Task: estimate the r2SCAN meta-GGA result for Ti6RhGa5 in Immm, #71.
Answer: plasma frequency ωp 1.79 eV, square root of the mean-square Fermi velocity 1.74 ×10⁵ m/s, resistivity–mean free path product (ρλ) 29.8 ×10⁻¹⁶ Ω m², ωp,min 1.75 eV, largest intraband plasma frequency 1.84 eV and electrical resistivity times electron mean free path (ρ·λ) for transport along the best axis 29.3 ×10⁻¹⁶ Ω m²

Task: estimate the r2SCAN+rVV10 result for La2GeSb4 in P-4m2, #115.
Answer: E_form -0.78 eV atom⁻¹

Q: What does r2SCAN+rVV10 give for CoAuTe4 in P2/m, #10?
A: The C11 is 62.9 GPa, the C12 is 25.4 GPa, the C13 is 11.6 GPa, the C22 is 137 GPa, the C23 is 28.9 GPa and the C33 is 68.8 GPa.

Task: estimate the r2SCAN meta-GGA result for MnCu5 in Cmmm, #65.
Answer: real part of the dielectric function at 633 nm -5.6 and imaginary permittivity ε″ at 633 nm 12